## Au3AgNi8 (P-6m2, hexagonal)
optPBE-vdW results
volume: 13.7 A^3/atom

## β-Ga2O3 (C2/m, monoclinic), Si–C complex (Si_Ga–C_O)
HSE06 results
remark: C_O–Si_Ga(+5) may not be converged; shallow levels aren't counted
most positive stable charge state: 5 e